Calculated properties

| crystal | symmetry | method | result |
|---|---|---|---|
| BaIn4Si3 | #123 | revPBE | cell volume V (8 atoms) 217.8 Å³; volume per atom 27.22 Å³ |
| Ag2CdGeSe3Te | Amm2 | PET-OMAD-S (machine-learned potential) | cell volume V (Z = 4) 866.9 Å³ |